formula & space group & method & remark & r2SCAN CH4(g) dissociative chemisorption barrier [eV] & E_ads(dissociated CH4, adjacent fragments, r2SCAN) [eV] & energy of the CH4 dissociation transition state with the r2SCAN functional [eV] \\
\hline
Cu11Ga3 (100) & Amm2 & r²SCAN & on the Cu6Ga side of (100), next to Cu & 1.347 & 0.35 & 1.35 \\